## Y2W4Al3C3 i-MAX phase
r²SCAN results
DOS(E_F): 0.49 per eV per atom

## calcium orthostannate (space group Pbam, No. 55), nickel-on-tin substitution, in the growth that favours it most
r2SCAN with HSE06 band edges results
remark: further charges may be stable
defect formation energy ΔH_D,q (q = +2, E_F = E_V): 0.20 eV
defect formation energy ΔH_D,q (q = +1, E_F = E_V): 0.44 eV
defect formation energy ΔH_D,q (q = 0, E_F = E_V): 1.17 eV
defect formation energy ΔH_D,q (q = -1, E_F = E_V): 3.43 eV
defect formation energy ΔH_D,q (q = -2, E_F = E_V): 6.61 eV

## Ca3Ga2Al3 (space group P63/mmc, No. 194)
r²SCAN results
Ca 3d contribution to N(E_F) in states per eV per Ca atom: 0.30
Ga 4s contribution to N(E_F) in states per eV per Ga atom: 0.039
Ga 4p contribution to N(E_F) in states per eV per Ga atom: 0.42
Al 3p contribution to N(E_F) in states per eV per Al atom: 0.24

## NaC4N3 (space group P-1), B substituting for C (site 2 of 4), 3.12% B
WC results
net spin magnetization integrated over the cell: 1 μB
maximum atom-resolved spin moment: 0.386 μB

## CaYPd4In2 (space group P-6m2, No. 187), tungsten-on-calcium substitution, 1 in 4
SOGGA results
remark: doubtful: it includes the strain energy of another functional's geometry
substitution energy E_sub: 3.47 eV

## copper(I) tetrabromoaluminate (space group P-42c, No. 112), magnesium-on-copper substitution, in equilibrium with the phases into which the crystal would decompose
r2SCAN+rVV10 with HSE06 band edges results
defect formation energy ΔH_D,q (q = +1, E_F = E_V): -0.12 eV
defect formation energy ΔH_D,q (q = -1, E_F = E_V): 6.11 eV

## Nb2SbO7F (space group Cmmm, No. 65)
HSE results
electron effective mass m*: 0.34 m₀

## Ba3SrZn2 (space group P4mm, No. 99)
r2SCAN+rVV10 results
Ba 5p PDOS per atom integrated over occupied states: 6.0
barium 5p band centre (filled states only, Fermi level at zero): -14.29 eV
Zn 3d PDOS per atom integrated over occupied states: 10
zinc 3d band centre (filled states only, Fermi level at zero): -7.12 eV